Computed values

| crystal | space group | theory | remark | result |
|---|---|---|---|---|
| O2 Pb1 Sn1 | No. 28 | rev-vdW-DF2 | - | unit cell volume (8 atoms) 150.2 Å³; volume per atom 18.78 Å³ |
| Al1 Sn2 Sr1 | No. 11 | r2SCAN meta-GGA | - | unit cell volume (8 atoms) 232.5 Å³ |
| ordered Ba0.5Sr0.5PbS2O8 | No. 6 | DFT (PBE) | - | unit cell volume 339.5 Å³; number of atoms in the cell 24 |
| wurtzite gallium phosphide | - | DFT (PBE) | - | unit cell volume 83.36 Å³; number of formula units Z 2; volume per atom 20.84 Å³ |
| Ag3 Ga2 In1 O6 | No. 12 | r2SCAN meta-GGA | - | unit cell volume 309.2 Å³; number of formula units Z 2; volume per atom 12.88 Å³ |
| rock salt ytterbium arsenide | - | r2SCAN meta-GGA | - | unit cell volume 192.4 Å³; number of atoms in the cell 8 |
| ilmenite-type magnesium metagermanate | No. 148 | DFT (PBE) | - | unit cell volume (hexagonal axes, 30 atoms) 302.8 Å³ |
| Co7 Ru1 | No. 225 | r2SCAN meta-GGA | - | unit cell volume 365.4 Å³; number of atoms in the cell 32 |
| Ac1 Bi8 O48 Sc7 Sr16 | No. 2 | HSE06 hybrid DFT | - | unit cell volume 1123 Å³; number of formula units Z 1; volume per atom 14.04 Å³ |
| La1 P1 Ru1 | No. 194 | TM | - | unit cell volume 120.8 Å³; number of formula units Z 2 |
| L1₂-ordered AgPd3 | - | PET-MAD-S 1.6 (machine-learned potential) | - | unit cell volume 62.09 Å³; number of atoms in the cell 4 |
| C8 Hf1 Ti5 W2 | No. 12 | r2SCAN meta-GGA | - | unit cell volume 334.8 Å³; number of formula units Z 2 |
| Cu2Bi2O2SSe | P4mm | DFT-LDA | - | unit cell volume (8 atoms) 129.6 Å³ |
| Al1 Ga2 In1 O6 | No. 146 | DFT (PBE) | - | unit cell volume (hexagonal axes) 312.8 Å³; number of formula units Z 3; volume per atom 10.43 Å³ |
| La1 Mn1 O6 Sb1 | No. 149 | r2SCAN+rVV10 | - | unit cell volume (9 atoms) 117.7 Å³; volume per atom 13.08 Å³ |
| ordered Mg0.5Cd0.5Te0.5S0.5 | No. 6 | PET-MAD-S 1.6 (machine-learned potential) | - | unit cell volume 234.8 Å³; number of atoms in the cell 8 |
| Ag1 Se1 | No. 62 | DFT (PBE) | - | unit cell volume (32 atoms) 746.2 Å³ |
| Al2 O7 Rb2 Sb2 | No. 164 | r2SCAN+rVV10 | - | unit cell volume (Z = 1) 230.2 Å³ |
| Co1 Cs2 Cu3 F10 | No. 2 | r2SCAN+U | - | unit cell volume 248.2 Å³; number of formula units Z 1; volume per atom 15.51 Å³ |
| lutetium monosulfide (LuS) | No. 194 | PET-MAD-S 1.6 (machine-learned potential) | - | unit cell volume (Z = 2) 79.56 Å³; volume per atom 19.89 Å³ |
| N2 O1 Si1 Ti1 | No. 107 | SevenNet-0 (machine-learned potential) | - | unit cell volume (Z = 2) 127.0 Å³ |
| BiTi6S13Cl | R3 | HSE06+D3 | - | unit cell volume (hexagonal axes, 63 atoms) 1344 Å³ |
| aluminum tantalate (AlTaO4) | No. 65 | PET-OMAD-S (machine-learned potential) | - | unit cell volume 123.9 Å³; number of formula units Z 2; volume per atom 10.33 Å³ |
| Al1 As3 B3 P1 | No. 6 | HSE06 hybrid DFT | - | unit cell volume 122.0 Å³; number of formula units Z 1 |
| spessartine garnet Mn3Al2Si3O12 | - | vdW-DF2 | - | unit cell volume (Z = 8) 1672 Å³; volume per atom 10.45 Å³ |
| Pb4Hg2Se2TeS3 | C2 | SevenNet-0 (machine-learned potential) | doubtful: it relaxed to a cell whose proportions differ from the given one's by over 8% | unit cell volume 722.1 Å³; number of formula units Z 2 |
| As2 Pd1 S4 | No. 14 | r2SCAN+rVV10 | - | unit cell volume 306.2 Å³; number of formula units Z 2 |
| rock salt lanthanum arsenide | No. 225 | r2SCAN meta-GGA | - | unit cell volume (Z = 4) 238.5 Å³ |
| Co1 Fe2 Mn3 | No. 10 | PET-OMat-S (machine-learned potential) | - | unit cell volume 65.48 Å³; number of formula units Z 1 |
| Hf2 V1 W3 | No. 123 | DFT (PBEsol) | - | unit cell volume 100.0 Å³; number of formula units Z 1 |
| orthorhombic silicon diselenide | - | optB88-vdW | - | unit cell volume 339.6 Å³; number of atoms in the cell 12 |
| Al1 Ga5 N6 | No. 146 | DFT (PBEsol) | - | unit cell volume (hexagonal axes, Z = 3) 403.6 Å³ |